With GGA-PBEsol, we obtain for Sn₂CuPd in P-3m1 a formation energy from the elements of -0.31 eV per atom.